Simulation summary

* Cmcm Hf3AlN(001) on Pmc21 AlGaN2(100) [wurtzite (11-20)]: r2SCAN+rVV10 (remark: this method failed a lab check: work of separation) work of separation 2.61 J/m^2
* La₄AuPTe₂ (P2/m): r2SCAN+rVV10 5d-projected local density of states at the Fermi level per eV per lanthanum atom 1.09, 4f-projected local density of states at the Fermi level per eV per lanthanum atom 0.11, 5d-projected local density of states at the Fermi level per eV per gold atom 0.052, 3p-projected local density of states at the Fermi level per eV per phosphorus atom 0.070, 5s-projected local density of states at the Fermi level per eV per tellurium atom 0.011, 5p-projected local density of states at the Fermi level per eV per tellurium atom 0.11
* Zn₂VO₄ (Imma): r2SCAN+U theoretical E_gap 1.31 eV
* Ba₂ZrTaO₆ (Fm3̄m): mBEEF theoretical E_gap 0.00 eV
* 2H-WS2 (P63/mmc): r2SCAN+D4 layer exfoliation energy 20.7 meV/Å^2, IP of the freestanding monolayer 5.93 eV, net sheet magnetisation of a free-standing layer 0 μB per nm², theoretical difference between the minimum direct gap and the fundamental band gap of the freestanding monolayer 0.00 eV, theoretical band gap shift of the free-standing single layer relative to the bulk 0.78 eV
* LuCo₂BGe (I4mm): HSE06 DOS within ~0.2 eV of EF 0.282 states/eV per atom
* CrPt₆Ga (P4/mmm): r²SCAN ρ 18 g/cm³
* Sc₁₂Ni₆Ge (Im3̄): r²SCAN average volume per atom 18.8 Å³ per atom
* Ti₈N₅ (R3̄m), double counting: following, bands: pbesol, kelvin: 600: PBEsol+DMFT at 600 K, paramagnetic Eg (DMFT, paramagnetic) 0.0 eV, DMFT mass enhancement 1/Z 1.19, γ_DMFT per f.u. 25.1 mJ/(mol K²), DMFT local moment m_loc on long timescales 0.11 Bohr magnetons, instantaneous local moment from dynamical mean-field theory 1.553 Bohr magnetons
* BaMg₂In₄Al (R3̄m): r²SCAN mean Bader atomic volume of barium 31.3 Å3, mean Bader atomic volume of magnesium 10.2 Å3, mean Bader atomic volume of indium 36.7 Å3, mean Bader atomic volume of aluminum 19.6 Å3
* FePdPt₄P (P4/mmm): r²SCAN abs(m_spin) on Fe (SOC) 3.68 Bohr magnetons
* tin diiodide (SnI₂) (C2/m): r2SCAN+SOC intrinsic thermopower along the most conductive direction at 900 K -429 uV/K, Seebeck coefficient S of the undoped material at 900 K along the axis of second-highest conductivity -97 uV/K, undoped Seebeck coefficient along the third-best conducting direction at 900 K -279 uV/K
* Sc₄TaCd₅ (P4/mmm): HSE06 theoretical E_gap 0.00 eV
* Hf₃IrAl₃Si₂ (P6̄2m): r²SCAN EFG Vzz (Hf) 10.8 ×10²¹ V/m², unsigned quadrupole coupling constant (QCC) of Hf 881 MHz, frequency of the uppermost Hf NQR line 188 MHz, EFG Vzz (Al) -2.09 ×10²¹ V/m², asymmetry parameter of the electric field gradient at Al 0.68
* Cs₂CrRhS₄ (C2/c): r2SCAN+rVV10 energy above the hull (EAH) 105 meV/atom, cohesive energy of the solid 3.90 eV/atom, ρ 4.14 g/cm³
* Rb₂RuCl₄F₂ (C2/m): r2SCAN+rVV10 rate of change of the band gap with pressure -51.9 meV/GPa, theoretical band gap volume deformation potential 0.82 eV, theoretical derivative of the smallest direct gap with respect to ln V 0.77 eV, logarithmic volume derivative of the magnetic moment 0.04, hydrostatic bulk modulus 15.9 GPa
* Cm₆OsO₁₂ (R3̄): HSE06 theoretical E_gap 0.08 eV
* Tl₃Zn₂F₇ (I4/mmm): r²SCAN energy offset between the first and second valence bands 0.10 eV
* Nd2(SO4)3 (C2/c): r2SCAN shifted to the HSE06 gap static index of refraction (electronic only) 1.65, high-frequency dielectric constant ε∞ 2.73, refractive index at 589 nm 1.67, Δn(λ → ∞) 0.026, double refraction for 589 nm light 0.027, Abbe number Vd 67
* CdScO(AsO₄) (C2/c): r²SCAN electron effective mass along the b axis 0.36 mₑ, electron effective mass m* along a direction tilted 9° from the reciprocal axis a* 0.45 mₑ, me* (9° from [001]) 0.51 mₑ
* Pd₃InSi₄ (Pm): r²SCAN net magnetization 0.00 μ_B/atom
* Sr3Cr2O8 (R-3m), (0001) surface, ending in Sr over 3 O: r²SCAN surface energy per unit area 0.73 J/m^2
* ZrTi₂Te₄ (C2/m): r2SCAN+rVV10 abs(m_spin) on Zr (SOC) 0.17 Bohr magnetons, abs(m_spin) on Ti (SOC) 0.80 Bohr magnetons, net μ_spin (SOC) 1.63 μB per formula unit
* CdGeAsP (Cc), positive charge carriers (holes): HSE06+SOC Seebeck coefficient α for a doping density of 1e+18/cm³ at 900 K 613 uV/K, Seebeck coefficient α for a doping density of 1e+19/cm³ at 900 K 420 uV/K, Seebeck coefficient α for a doping density of 1e+20/cm³ at 900 K 245 uV/K, Seebeck coefficient α for a doping density of 1e+21/cm³ at 900 K 114 uV/K
* SrPd2SnP (P4/nmm): r²SCAN electronic density of states N(EF) with SO coupling 0.47 per eV per atom
* GaAl₃N₃P (Cm), under biaxial strain of -3% in the (010) plane: GGA-PBEsol minimum optical phonon frequency ω_min at the Γ point (imaginary modes negative) 132.8 1/cm
* C₂₀H₂₂CuO₄ (P1̄): r2SCAN+rVV10 minimum hydrogen–carbon bond distance d_min 1.08 angstrom, minimum carbon–oxygen bond distance d_min 1.29 angstrom, nearest-neighbour spacing d(C–C) 1.39 angstrom, minimum copper–oxygen bond distance d_min 1.90 angstrom
* HfTi₃N₄ (P6₃/mmc), (101̄3) surface plane: r²SCAN surface energy per unit area 2.18 J/m^2
* FrCmSe₄ (P4/nbm): r2SCAN+rVV10 total magnetization 0.00 μB per formula unit
* Mg₁₁Ni₄In₉ (Cmmm): r²SCAN density of states at the Fermi level 0.39 per eV per atom
* K₂LiScBr₆ (Fm3̄m): r2SCAN+rVV10 energy above the hull (EAH) 28 meV/atom, cohesive energy of the solid 3.57 eV/atom, ρ 3.45 g/cm³
* Sr₂MgAg₃Sb₄ (P4̄m2): r2SCAN+rVV10 imaginary part of the interband dielectric function at 3 eV 17, imaginary part of the interband dielectric function at 5 eV 6.4